Calculated properties

Q: What does r²SCAN give for Sn6S5Te (space group C2/m) (on the lattice of Pb6S5Te)?
A: The average nearest-neighbor distance is 2.787 angstrom and the mean bond length between the Sn site and its 6 nearest neighbours is 3.046 angstrom.

Task: estimate the PBEsol result for Hg2Zn3PbS5Se (space group Cm).
Answer: lowest zone-center optical phonon frequency (negative if imaginary) 19.79 1/cm

Q: What does r²SCAN give for TaCu3TeSe3 (space group R3m)?
A: The largest squared electromechanical coupling factor for thickness-shear vibration is 1.0 %, the max. e31,f (clamped film) is 0.16 C/m² and the (e_31,f²/ε)_max is 0.38 GPa.

Q: What does r²SCAN give for Ca2MgRu2 (space group Immm)?
A: The calcium 3d density of states at the Fermi energy per eV per calcium atom is 0.17 and the ruthenium 4d density of states at the Fermi energy per eV per ruthenium atom is 0.38.

Task: estimate the r²SCAN result for Al6Pt3Nb2Ta (space group Cmmm).
Answer: mean atomic volume 16 Å3/atom

Task: estimate the r2SCAN+rVV10 result for U2Tl3NaS6 (space group C2/m).
Answer: on-site magnetic moment m_U 1.85 Bohr magnetons

Q: What does r²SCAN give for Ti2Ge3As (space group Amm2)?
A: The ρ_calc is 6.54 g/cm3, the energy above the convex hull of competing phases is 195 meV atom⁻¹, the atomization energy per atom is 4.35 eV per atom and the density of states at the Fermi energy is 0.63 per eV per atom.

Task: estimate the HSE06 with spin–orbit coupling result for hole transport in TiP2S6 (space group Fdd2).
Answer: thermopower S with 1e+18 carriers/cm³ at 600 K 729 μV/K, thermopower S with 1e+19 carriers/cm³ at 600 K 530 μV/K, thermopower S with 1e+20 carriers/cm³ at 600 K 332 μV/K and thermopower S with 1e+21 carriers/cm³ at 600 K 134 μV/K

Q: What does r²SCAN give for LuKSe2 (space group P-3m1) ((10-10)-plane biaxial strain: +2%)?
A: The unit-cell edge length c is 7.963 angstrom, the ρ_calc is 5.314 g/cm3, the average nearest-neighbor distance is 2.965 angstrom, the minimum distance from K to its nearest neighbors is 3.379 angstrom, the d_max from K to its first coordination shell is 3.381 angstrom and the out-of-plane strain normal to (10-10) is -1.031 %.

Q: What does r2SCAN+rVV10 give for Rb2MnS2 (space group Ibam) (at 300 K)?
A: The median phonon mean free path for heat conduction is 17 nm, the median group velocity of heat-carrying phonons is 1.8 km/s and the thermal-conductivity-weighted median phonon lifetime is 7.7 ps.

Q: What does r²SCAN give for SnZn5La2 (space group Cmcm)?
A: The shear modulus is 43.2 GPa, the E-modulus is 108 GPa, the transverse contraction ratio is 0.25, the ρ_calc is 6.96 g/cm3, the bulk modulus B is 70.8 GPa and the elastic anisotropy index Aᵁ is 0.22.

Q: What does r²SCAN give for AuPd3Ni3La2 (space group Cm)?
A: The E_form is -0.5 eV per atom.

Q: What does HSE06 give for MoB2O6 (space group C2)?
A: The calculated band gap E_g is 5.9 eV.

Task: estimate the r²SCAN result for LaNi2AsN (space group Cmcm).
Answer: total magnetic moment per atom 0.0 μB per atom

Task: estimate the PBEsol result for Pd2Ta3 (space group I4/mmm) ((001)-plane biaxial strain: -1%).
Answer: mean atomic volume 16 Å3/atom

Q: What does r2SCAN+rVV10 give for Bi2TeS2(01-18) (space group R3m)?
A: The surface energy γ is 0.4 J/m2.

Q: What does r2SCAN+DMFT at 600 K with a fixed double counting give for Pd5CoSi2 (space group Pmc21) (double counting: fixed, bands: r2scan, kelvin: 600)?
A: The magnetic-ion character at the poorer band edge in DMFT, set to 0 if gapless or if a wide band determines the gap is 0.00 %.

Task: estimate the r²SCAN result for Ca3Hf2ZrN6 (space group C2/m) (at 600 K).
Answer: a-axis lattice thermal conductivity of a single 100 nm grain 4.2 W/mK, phonon thermal conductivity in the b direction inside one 100 nm grain 4.1 W/mK and κ_L along c in a single 100 nm grain 2.5 W/mK

Q: What does PBEsol give for AgLa2Ba (space group P4mm) (remark: without LO-TO splitting)?
A: The highest optical phonon frequency at Γ is 104 1/cm.

Q: What does r2SCAN+U give for CaCuSiO4·H2O (space group P21/c)?
A: The energy above the convex hull is 0.0 meV atom⁻¹ and the ρ_calc is 3.38 g/cm3.
In experiments on CaCuSiO4·H2O (P21/c), the density is 3.359 g/cm³ (stringhamite, calculated from unit cell, X-ray).

Q: What does r²SCAN give for w-aluminum nitride (calculated at 300 K)?
A: The phononic part of the thermal conductivity is 340 W/mK, the isotopically pure lattice thermal conductivity is 340 W/mK, the lattice thermal conductivity κ_L for 100 nm grains is 100 W/mK, the phononic thermal diffusivity is 140 mm²/s, the volumetric specific heat at constant volume is 2.39 MJ/(m³ K) and the heat-capacity-weighted relative anharmonic linewidth (% of phonon frequency) is 0.19.
Measurements on it find a thermal conductivity of 260 W/(m K) (ceramic, >99.8% purity).

Q: What does r2SCAN+U give for CoK2O3 (space group Cmcm)?
A: The maximum spin moment within an atomic sphere is 2.11 Bohr magnetons.

Q: What does PBEsol give for Bi3Tl3Au2Ni (space group P-62m)?
A: The total magnetic moment per atom is 0.0 μB per atom.

Task: estimate the HSE06 result for Ga2Ni2MgLa (space group P-3m1) (at a pressure of 3 GPa).
Answer: mean atomic volume 18 Å3/atom

Task: estimate the r2SCAN+rVV10 result for UHg3Br6 (space group Pnnm).
Answer: calculated band gap E_g 0.0 eV

Q: What does r2SCAN with HSE06 band edges give for Mo on C's site in 4H-SiC (space group P63mc) (site 2b at 1/3 2/3 0.44) (remark: further charges may be stable)?
A: The number of unpaired electrons (q = +3) is 1, the number of unpaired electrons (q = +2) is 0.00, the number of unpaired electrons (q = +1) is 1, the number of unpaired electrons (q = 0) is 0.00 and the number of unpaired electrons (q = -1) is 1.

Q: What does r2SCAN with spin–orbit coupling give for InSbSe4 (space group P2/m) (remark: The undoped crystal's own electrons and holes change the coefficient by 10 μV/K or more up to 10²⁰ per cm³ at 300 K, up to 10²¹ at 600 K and up to 10²¹ at 900 K, and the second set's often at heavier doping and lower temperature too. Those values, of which some even have their sign reversed, hang on the overlap, and on giving electrons and holes the same relaxation time. r2SCAN can close a real gap. HSE06 gives these bands a gap of 0.11 eV)?
A: The relaxation-time-normalized conductivity at 300 K (undoped, third-highest principal value) is 10 ×10¹⁸ per Ω m s, the relaxation-time-normalized conductivity at 600 K (undoped, third-highest principal value) is 13 ×10¹⁸ per Ω m s and the relaxation-time-normalized conductivity at 900 K (undoped, third-highest principal value) is 16 ×10¹⁸ per Ω m s.

Task: estimate the HSE06 with spin–orbit coupling result for the interface of GeSn (Sn content 12.5%) with Ge, strained to Ge (110).
Answer: electron barrier from Ge0.875Sn0.125 into Ge 0.185 eV, hole barrier from Ge0.875Sn0.125 into Ge 0.266 eV, calculated bandgap of Ge0.875Sn0.125 0.266 eV and calculated bandgap of Ge 0.716 eV

Q: What does r²SCAN give for BiPtMg4 (space group C2/c)?
A: The shortest Mg–Pt distance is 2.64 angstrom and the shortest Mg–Bi distance is 3.01 angstrom.

Task: estimate the r2SCAN+rVV10 result for a PbFCl-type NdSF (001)/cubic Ar (100) stack.
Answer: interfacial work of separation 0.135 J/m2, shortest interfacial contact distance 3.50 angstrom and potential step due to the interface dipole 0.662 eV

Task: estimate the r²SCAN result for Ti2PaNa2S6 (space group C2/m).
Answer: mean net atomic charge of Na from Bader analysis 0.87 e, mean net atomic charge of Pa from Bader analysis 2.27 e, mean net atomic charge of Ti from Bader analysis 1.67 e and mean net atomic charge of S from Bader analysis -1.22 e

Task: estimate the HSE06 result for Mn2Ge3O8 (space group C2/m).
Answer: maximum local magnetic moment 4.19 Bohr magnetons, μ_0M 0.00 T and min(E_non-FM) − E_FM -3 meV per magnetic atom